Computed values

Compound, Space group, Case, Method, Result
MnIrS3, "R-3, #148", at 600 K, r2SCAN meta-GGA, frequency below which heat is carried (50%) 47 cm-1; frequency below which heat is carried (90%) 123 cm-1
PbZrSn2O7, P21/m, -, MACE-MPA-0 (machine-learned potential), lowest optical phonon at the zone centre (negative if imaginary) 18.34 cm⁻¹